Calculated properties

Task: estimate the DFT-r2SCAN result for Zr₄FeNi [I422, tetragonal].
Answer: unit cell volume 222.8 Å³ and number of atoms in the cell 12